Computed values

compound & theory & remark & result \\
\hline
I-42d CuGaTe2(110) on P-3m1 CaMg2Sb2(10-11) & r²SCAN+rVV10 & - & W_sep 0.353 J/m²; shortest interatomic distance across the interface 2.68 Å; interface dipole potential step ΔV 1.01 eV \\
a-SiO2/largely crystalline HfO2 with a layer of (Ga,Sm)Ox, Ga:Sm = 75:25 & r²SCAN with HSE06's opening & a learned potential made the glass; 4f levels left out & computed band gap Eg of the slab 4.843 eV \\